compound	space group	functional	result
Ti5AgZn6	Immm, orthorhombic	r2SCAN meta-GGA	ΔE_hull 65 meV/atom; cohesive energy per atom 3.11 eV/atom; total density of states (TDOS) at EF 0.53 per eV per atom; γ_band 15.0 mJ/(mol K²); mass density 6.63 g cm⁻³
Ce3InC	Pm-3m	r2SCAN meta-GGA	ΔE_hull 0.0 meV/atom; cohesive energy per atom 4.86 eV/atom; total density of states (TDOS) at EF 0.96 per eV per atom; γ_band 11.30 mJ/(mol K²); mass density 7.08 g cm⁻³
ScTaMn4	R3m, rhombohedral	r2SCAN meta-GGA	ΔE_hull 83 meV/atom; cohesive energy per atom 4.18 eV/atom; total density of states (TDOS) at EF 0.55 per eV per atom; γ_band 7.74 mJ/(mol K²); mass density 8.30 g cm⁻³; ΔEf with SOC -0.037 eV/atom
Cu3Ag	C2/m, monoclinic	r2SCAN meta-GGA	ΔE_hull 103 meV/atom; cohesive energy per atom 3.54 eV/atom; total density of states (TDOS) at EF 0.29 per eV per atom; γ_band 2.76 mJ/(mol K²); mass density 9.53 g cm⁻³
HfFe6Ge6	Immm	r2SCAN meta-GGA	ΔE_hull 17 meV/atom; cohesive energy per atom 4.59 eV/atom; total density of states (TDOS) at EF 0.39 per eV per atom; γ_band 11.8 mJ/(mol K²); mass density 8.77 g cm⁻³; ΔEf with SOC -0.156 eV/atom
Na2CeInTe4	P2/m	r²SCAN+rVV10	ΔE_hull 50 meV/atom; cohesive energy per atom 3.51 eV/atom; total density of states (TDOS) at EF 0.42 per eV per atom; γ_band 8.00 mJ/(mol K²); mass density 5.32 g cm⁻³; ΔEf with SOC -1.078 eV/atom
MnPt6Sb	P4/mmm, tetragonal	r2SCAN meta-GGA	ΔE_hull 35 meV/atom; cohesive energy per atom 5.34 eV/atom; total density of states (TDOS) at EF 0.48 per eV per atom; γ_band 9.04 mJ/(mol K²); mass density 17.71 g cm⁻³; ΔEf with SOC -0.330 eV/atom
Ni2SnSb	P-6m2, hexagonal	r2SCAN meta-GGA	ΔE_hull 0.0 meV/atom; cohesive energy per atom 4.03 eV/atom; total density of states (TDOS) at EF 0.49 per eV per atom; γ_band 4.60 mJ/(mol K²); mass density 8.74 g cm⁻³; ΔEf with SOC -0.252 eV/atom
In3Te4	C2/m, monoclinic	r²SCAN+rVV10	ΔE_hull 63 meV/atom; cohesive energy per atom 2.93 eV/atom; total density of states (TDOS) at EF 0.23 per eV per atom; γ_band 3.78 mJ/(mol K²); mass density 6.44 g cm⁻³; ΔEf with SOC -0.362 eV/atom
Zr3CoSi2	Pnma, orthorhombic	r2SCAN meta-GGA	ΔE_hull 49 meV/atom; cohesive energy per atom 5.96 eV/atom; total density of states (TDOS) at EF 0.54 per eV per atom; γ_band 7.68 mJ/(mol K²); mass density 6.06 g cm⁻³
ZrTi2N	Cmmm, orthorhombic	r2SCAN meta-GGA	ΔE_hull 0.0 meV/atom; cohesive energy per atom 6.07 eV/atom; total density of states (TDOS) at EF 0.37 per eV per atom; γ_band 3.48 mJ/(mol K²); mass density 5.51 g cm⁻³
La2RhPt	P2_1/m, monoclinic	r2SCAN meta-GGA	ΔE_hull 10 meV/atom; cohesive energy per atom 5.78 eV/atom; total density of states (TDOS) at EF 0.53 per eV per atom; γ_band 5.04 mJ/(mol K²); mass density 9.76 g cm⁻³; ΔEf with SOC -1.011 eV/atom
TmNiGa	Pnma, orthorhombic	r2SCAN meta-GGA	ΔE_hull 0.0 meV/atom; total density of states (TDOS) at EF 0.54 per eV per atom; γ_band 3.84 mJ/(mol K²); mass density 9.66 g cm⁻³
Y3Ni2Ge4	C2/m, monoclinic	r2SCAN meta-GGA	ΔE_hull 0.0 meV/atom; cohesive energy per atom 4.97 eV/atom; total density of states (TDOS) at EF 0.38 per eV per atom; γ_band 8.10 mJ/(mol K²); mass density 6.42 g cm⁻³
SrCu5P2	Immm, orthorhombic	r2SCAN meta-GGA	ΔE_hull 57 meV/atom; cohesive energy per atom 3.87 eV/atom; total density of states (TDOS) at EF 0.29 per eV per atom; γ_band 5.52 mJ/(mol K²); mass density 6.48 g cm⁻³
Ba2GaGeTe5	Cmc2_1, orthorhombic	r²SCAN+rVV10	ΔE_hull 81 meV/atom; cohesive energy per atom 3.70 eV/atom; total density of states (TDOS) at EF 0.36 per eV per atom; γ_band 7.65 mJ/(mol K²); mass density 5.72 g cm⁻³; ΔEf with SOC -1.029 eV/atom